Simulation summary

brannerite-type ZnV2O6
functional: r2SCAN
theoretical band gap volume deformation potential: 3.29 eV
theoretical logarithmic volume derivative of the minimum direct bandgap: 3.01 eV